compound  symmetry  case  functional  result
BaMg₂  P6₃/mmc  -  r²SCAN  single-axis rms displacement u_rms (Ba, 0 K) 0.047 Å; single-axis rms displacement u_rms (Mg, 0 K) 0.071 Å
ScMnNi₂(101) surface  P4/mmm  -  r²SCAN  γ_surf 1.72 J m⁻²
MgCN₂  R3̄m  under uniaxial strain of -2.4% in the [112̄0] direction, other dimensions fixed  HSE06  average nearest-neighbour interatomic distance 1.458 Å; d_min(N–first shell) 1.220 Å; first-shell N bond distance (max.) 1.220 Å
Sr₆MgZn₂  Immm  -  r²SCAN  avg. Bader charge (Sr) 0.98 e; avg. Bader charge (Mg) -1.96 e; avg. Bader charge (Zn) -1.95 e
CsBa₂SnS₄Cl  I4/mcm  -  r2SCAN+rVV10  main component Vzz of the EFG tensor at Cs -1.10 ×10²¹ V/m²; asymmetry parameter of the electric field gradient at Cs 0.00; Cs quadrupolar coupling constant CQ (absolute value) 0.091 MHz; highest-frequency Cs NQR line 0.019 MHz; main component Vzz of the EFG tensor at Ba -1.44 ×10²¹ V/m²; asymmetry parameter of the electric field gradient at Ba 0.66
(CO2)(SO2F2)  P42cm  (210) surface  r2SCAN+rVV10  γ_surf 0.11 J m⁻²
MnPtSnO₆  P4₂nm  -  r2SCAN+U  maximum local spin magnetic moment μ_spin within a sphere 2.63 μ_B; energy change from the most favourable altermagnetic order to the most favourable competing order -4.5 meV per magnetic atom
ZrTi₅  C2/c  -  r²SCAN  elastic constant C46 5.2 GPa
Sr₂LaCu₃O₇  Pmmm  -  r²SCAN  modulus of elasticity in shear 55.4 GPa; modulus of elasticity in tension 146 GPa; Poisson's ratio 0.32; ρ 6.07 g/cc; K 132 GPa; elastic anisotropy index Aᵁ 0.88
ordered Hf₀.₂₅Zr₀.₇₅Br₂  R3m  -  r2SCAN+D3(BJ)  direction-averaged hole mass mh (harmonic mean) 0.614 mₑ
LaYIn6  P-6m2  -  r²SCAN  bandwidth of hyperbolic dispersion 0.00 eV; average interband dielectric loss factor ε″ over the 800–2500 nm band 60
AgGeF₆  C2/m  -  r2SCAN+rVV10  electron effective mass mn* (density of states) 7.6 mₑ; effective density of states in the conduction band at 300 K 5.2e+20 cm^-3; energy separation to the next conduction band of the same spin 4.21 eV; effective mass of holes 2.8 mₑ; mh* (DOS) 5.4 mₑ; effective density of states for holes at T = 300 K 3.2e+20 cm^-3